Calculated properties

## NaAg2BiF6 (Fm-3m)
hybrid DFT (HSE06) results
calculated energy band gap: 2.79 eV

## potassium cuprate(III) (Cmcm), no spin
DFT (r2SCAN) results
mass density: 3.24 g/cm^3
cohesive energy per atom: 3.77 eV/atom